Simulation summary

Crystal	Symmetry	Case	Theory	Remark	Result
C14H10N4O6Zn	P-1, #2	-	r2SCAN+rVV10	-	calculated band gap 2.73 eV
In2Ga2AsSb3	P3m1	(11-20) surface, 4.4 Å film	r²SCAN	-	surface formation energy 0.33 J/m^2
Ti2MnFeIr2Al2	P-4m2, #115	-	r2SCAN + spin-orbit coupling	-	MAE per unit volume -7.34 MJ/m³; magneto-crystalline anisotropy energy E_MCA -2.6 meV per magnetic atom; spin magnetization 0.22 T
MgCoNi	Imma	-	r²SCAN	-	total magnetic moment per atom 0.69 μB per atom
chalcopyrite MgGeAs2	-	at a pressure of 1.5 GPa	LDA+SOC	-	lowest ω_opt(Γ) (< 0 if imaginary) 59.25 1/cm
Ba8Cu4(NO4)(AsO4)7	Pm, #6	-	r2SCAN+U	-	bulk modulus 60 GPa
ordered GaTe0.25Se0.75	P6_3mc, #186	temp. 300 K	r2SCAN+rVV10	-	wavenumber below which modes carry 50% of the heat in a polycrystal with 100 nm grains 61 1/cm; wavenumber below which modes carry 90% of the heat in a polycrystal with 100 nm grains 100 1/cm
BaCaAs2	P-6m2	-1% uniaxial strain along [1-100]	SG4	-	lowest ω_opt(Γ) (< 0 if imaginary) 94.82 1/cm
Ba2Cu2NiO2Se2	I4/mmm, #139	-	HSE06	doubtful: the run may have ended in a false, metastable or unconverged electronic or spin state	calculated band gap 0.00 eV
BaPdSi	P2_13, #198	-	r²SCAN	-	Tc with μ* = 0.10 0.00 K; Tc with μ* = 0.16 0.00 K
Hf3BN2	Immm, #71	(001)-plane biaxial strain: -2.25%	GGA-PBEsol	-	average DOS within approximately ±0.2 eV of the Fermi level 0.256 states/eV per atom; E_strained − E_unstrained 21.26 meV atom⁻¹; average in-plane normal stress (+ tensile, − compressive) -12.84 GPa
La2NiPtZn4	Amm2, #38	-	r²SCAN	metallic, and in good metals electrons carry most of the heat	electronic thermal conductivity LσT at 300 K (Wiedemann–Franz) 21 W m⁻¹ K⁻¹; Pugh's ratio B/G 2.83; longitudinal acoustic velocity 3.70 km s⁻¹; transverse acoustic velocity 1.81 km s⁻¹; mean acoustic wave velocity 2.04 km s⁻¹; T_D 226 K; minimum lattice thermal conductivity κ_min 0.57 W m⁻¹ K⁻¹